Formula; Space group; Method; Result
orthorhombic BeMg₃SeTe₃; #38; MACE-MPA-0+D3(BJ) (machine-learned potential); "conventional cell volume (Z = 2) 451.4 Å³; volume per atom 28.21 Å³"
monoclinic Cl₅CsMgZn; #15; r2SCAN+rVV10; "unit-cell volume 875.8 Å³; number of atoms in the cell 32"